First-principles data

Task: estimate the LDA result for TaWS2Se2 (C2/m).
Answer: conventional cell volume 225.7 Å³ and number of formula units Z 2

Task: estimate the r²SCAN+D3(BJ) result for trigonal HfNb₂Se₆ (P-31m).
Answer: unit-cell volume 205.6 Å³ and number of formula units Z 1

Q: What does HSE06 give for rhombohedral PdIn (R-3m)?
A: The cell volume V (hexagonal axes) is 104.8 Å³, the number of formula units Z is 3 and the volume per atom is 17.46 Å³.

Q: What does r2SCAN give for rhombohedral Li₄MgNiSn₂ (R3m)?
A: The cell volume V (hexagonal axes, 24 atoms) is 390.7 Å³.

Q: What does LDA give for tetragonal Mn₂B (I4/mcm)?
A: The unit cell volume is 99.81 Å³, the number of atoms in the cell is 12 and the volume per atom is 8.317 Å³.

Q: What does r2SCAN give for monoclinic Ca₈PtZn₂ (C2/m)?
A: The volume of the conventional unit cell (22 atoms) is 674.5 Å³.

Q: What does PET-OMAD-S (machine-learned potential) give for trigonal HgBiP (P3m1)?
A: The conventional cell volume is 73.95 Å³ and the number of atoms in the cell is 3.

Q: What does r2SCAN give for monoclinic ordered Sn₀.₂₅Si₀.₇₅ (C2)?
A: The conventional cell volume (160 atoms) is 3962 Å³ and the volume per atom is 24.76 Å³.